Calculated properties

## CdKFBrCl (P1)
r2SCAN results
electron effective mass: 0.47 m₀

## ordered Zr₀.₅Ti₀.₅O₂ (I4₁/a), holes
r2SCAN + spin-orbit coupling results
thermoelectric power at 600 K and a carrier density of 1e+18 cm⁻³: 786 uV/K
thermoelectric power at 600 K and a carrier density of 1e+19 cm⁻³: 588 uV/K
thermoelectric power at 600 K and a carrier density of 1e+20 cm⁻³: 392 uV/K
thermoelectric power at 600 K and a carrier density of 1e+21 cm⁻³: 210 uV/K